DFT results

According to HSE06 hybrid DFT, Pt(Si) in amorphous O₆₆.₆₇Si₃₃.₃₃ (site-averaged) (remark: this method failed its lab check; a learned potential made the glass; HSE06 spreads holes too much in silica) has a defect U_eff, charge state 0 of 2.37 eV and a defect U_eff, charge state -1 of 1.72 eV.